At the strained cells' stresses (r²SCAN+rVV10) level, HgAsP (Pna21) (temperature: 600, bands: hse06, carriers: holes, doping: 19) shows a longitudinal elastic constant supplied to AMSET of 89 GPa.
At the HSE06+BSE level, cubic cerium dioxide (sheared by +3% between the [001] and [110] axes) (remark: doubtful) shows a binding energy of the first direct exciton of 0.422 eV, a lowest bright exciton energy of 3.234 eV and a 589 nm refractive index with excitonic contributions included of 2.724. As measured, unstrained CeO2 (fluorite, Fm-3m) has a refractive index of 2.2 (infrared).
At the r²SCAN level, Sc3Zn2In4 (#12) shows a g(EF) of 0.48 per eV per atom.
According to PET-OMat-S (machine-learned potential), V2WRu3Si3 (Amm2) has a bulk elastic modulus of 217 GPa.
At the r²SCAN level, Nb2WMo6 (C2/m) shows an ε″ (interband, 3 eV) of 21 and an ε″ (interband, 5 eV) of 22.
According to r²SCAN, HfZrO4 (P-4m2) (at 2.5 GPa) has a calculated direct gap Eg,dir of 4.945 eV.
At the r²SCAN+U level, SrFeIrO6 (P312) shows an EFG Vzz (Sr) of -5.78 ×10²¹ V/m², an EFG asymmetry (Sr) of 0.13, a Sr NQCC (absolute value) of 42.6 MHz, a highest NQR transition frequency for Sr of 7.10 MHz and an EFG Vzz (Fe) of -1.36 ×10²¹ V/m².
According to HSE06, CsFe2Cl6 (#5) has a magnitude of the largest Fe magnetic moment within atomic spheres of 3.91 μ_B and a magnitude of the largest Cl magnetic moment within atomic spheres of 0.17 μ_B.
According to r²SCAN, LiY2Si2 (#127) has a density of 3.71 g cm⁻³.
At the r²SCAN+rVV10 level, cadmoselite (cadmium selenide) shows a ΔE_hull of 0.0 meV atom⁻¹, a cohesion energy of 2.74 eV atom⁻¹ and a density of 5.59 g cm⁻³. In the lab, CdSe (P63mc) shows a cohesive energy of 484 kJ/mol (heats of formation) and a density of 5.74 g/cm³ (300 K).
At the B3LYP level, cubic Laves phase yttrium dialuminide shows a heat of formation of -0.61 eV atom⁻¹. Experimentally, it has a formation enthalpy of -151 kJ/mol (298 K).
At the r²SCAN+rVV10 level, Co2Al2S5 (#6) shows a V/N of 18.9 Å^3/atom.
At the TM level, a Pt_Ir center (next to 10 Ir and 2 Rh) in Ir7Rh (#225) (substitution level 1/28) shows a density of states within about 0.4 eV of the Fermi energy of 1.009 states/eV per atom.
According to r²SCAN, the (001) surface of Cs2TeO4 (Pnma) (ending in Cs over 2 O, from the bulk band edges) has a surface ionisation energy of 5.83 eV.
According to r²SCAN+rVV10, cubic MgS(100) covered by fcc Au(100) has a shortest distance across the interface of 2.73 Å and an interface dipole of 0.998 eV.
At the r²SCAN level, Ba2Cu2TeSF2 (#99) shows an in-plane (ab) electron effective mass of 0.32 m₀ and an effective mass of electrons along the crystallographic c axis of 1.5 m₀.